{"compound": "Sr2Zn3Sn5", "space_group": "#72", "method": "DFT (r2SCAN)", "nearest neighbours (Zn–Sn) [Å]": 2.62, "nearest neighbours (Sr–Sn) [Å]": 3.52}
{"compound": "Y6Al2Sn", "space_group": "Immm", "method": "DFT (r2SCAN)", "nearest neighbours (Al–Al) [Å]": 2.59, "nearest neighbours (Y–Al) [Å]": 2.97, "nearest neighbours (Y–Sn) [Å]": 3.24}
{"compound": "GeCl4", "space_group": "P21/c", "method": "r2SCAN+rVV10", "nearest neighbours (Ge–Cl) [Å]": 2.11}
{"compound": "Cs2RuCl6", "space_group": "Fm-3m", "method": "r2SCAN+rVV10", "nearest neighbours (Ru–Cl) [Å]": 2.34, "nearest neighbours (Cs–Cl) [Å]": 3.58}
{"compound": "zinc-blende gallium bismide", "method": "r2SCAN+rVV10", "nearest neighbours (Ga–Bi) [Å]": 2.74}
{"compound": "CaLa2AlN", "space_group": "P4/mmm", "method": "r2SCAN+rVV10", "nearest neighbours (Ca–N) [Å]": 2.44, "nearest neighbours (La–N) [Å]": 2.54, "nearest neighbours (La–Al) [Å]": 3.53}
{"compound": "Ca3Sn", "space_group": "#176", "method": "DFT (r2SCAN)", "nearest neighbours (Ca–Sn) [Å]": 3.33}
{"compound": "Rb4CuCd3F12", "space_group": "#139", "method": "DFT (r2SCAN)", "nearest neighbours (Cu–F) [Å]": 1.93, "nearest neighbours (Cd–F) [Å]": 2.15, "nearest neighbours (Rb–F) [Å]": 3.06}
{"compound": "Ni8PtP2", "space_group": "#8", "method": "DFT (r2SCAN)", "nearest neighbours (Ni–P) [Å]": 2.19, "nearest neighbours (Ni–Pt) [Å]": 2.50}
{"compound": "TaMn2Ga5", "space_group": "#139", "method": "DFT (r2SCAN)", "nearest neighbours (Mn–Ga) [Å]": 2.61, "nearest neighbours (Ta–Ga) [Å]": 2.72}
{"compound": "K3NpPu3Te8", "space_group": "R-3m", "method": "r2SCAN+rVV10", "nearest neighbours (Np–Te) [Å]": 3.07, "nearest neighbours (Pu–Te) [Å]": 3.14, "nearest neighbours (K–Te) [Å]": 3.50}
{"compound": "Pd5Al", "space_group": "#62", "method": "DFT (r2SCAN)", "nearest neighbours (Pd–Al) [Å]": 2.54, "nearest neighbours (Pd–Pd) [Å]": 2.69}
{"compound": "Pd2InTe", "space_group": "#14", "method": "DFT (r2SCAN)", "nearest neighbours (Pd–Te) [Å]": 2.63, "nearest neighbours (Pd–In) [Å]": 2.70}
{"compound": "CsLiNpBr6", "space_group": "P-31c", "method": "r2SCAN+U", "nearest neighbours (Li–Br) [Å]": 2.77, "nearest neighbours (Np–Br) [Å]": 2.78, "nearest neighbours (Cs–Br) [Å]": 3.64}
{"compound": "MgRh6Ge4", "space_group": "#187", "method": "DFT (r2SCAN)", "nearest neighbours (Rh–Ge) [Å]": 2.43, "nearest neighbours (Mg–Rh) [Å]": 3.04}
{"compound": "Cs2GeSe3", "space_group": "#12", "method": "r2SCAN+rVV10", "nearest neighbours (Ge–Se) [Å]": 2.30, "nearest neighbours (Cs–Se) [Å]": 3.51}
{"compound": "NaCu2AcF8", "space_group": "#97", "method": "DFT (r2SCAN)", "nearest neighbours (Cu–F) [Å]": 1.89, "nearest neighbours (Na–F) [Å]": 2.45, "nearest neighbours (Ac–F) [Å]": 2.50}
{"compound": "MgZrRhIr", "space_group": "F-43m", "method": "DFT (r2SCAN)", "nearest neighbours (Mg–Ir) [Å]": 2.76, "nearest neighbours (Mg–Rh) [Å]": 2.76, "nearest neighbours (Zr–Rh) [Å]": 2.76}
{"compound": "Fe2Ni5", "space_group": "#15", "method": "DFT (r2SCAN)", "nearest neighbours (Fe–Ni) [Å]": 2.44, "nearest neighbours (Ni–Ni) [Å]": 2.47}
{"compound": "Ag2HgGeTe2Se2", "space_group": "#5", "method": "r2SCAN+rVV10", "nearest neighbours (Ge–Se) [Å]": 2.38, "nearest neighbours (Ag–Se) [Å]": 2.58, "nearest neighbours (Ge–Te) [Å]": 2.62, "nearest neighbours (Hg–Te) [Å]": 2.79}
{"compound": "Ba8ZnGa2", "space_group": "#12", "method": "DFT (r2SCAN)", "nearest neighbours (Ba–Ga) [Å]": 3.34, "nearest neighbours (Ba–Zn) [Å]": 3.53}
{"compound": "NaCa4AgSn2", "space_group": "#166", "method": "DFT (r2SCAN)", "nearest neighbours (Ca–Ag) [Å]": 3.09, "nearest neighbours (Ca–Sn) [Å]": 3.20, "nearest neighbours (Na–Ca) [Å]": 3.40}
{"compound": "IrTa(PO4)3", "space_group": "#1", "method": "DFT (r2SCAN)", "nearest neighbours (P–O) [Å]": 1.50, "nearest neighbours (Ta–O) [Å]": 1.94, "nearest neighbours (Ir–O) [Å]": 1.95}
{"compound": "Np2N3", "space_group": "#206", "method": "DFT (r2SCAN)", "nearest neighbours (Np–N) [Å]": 2.26}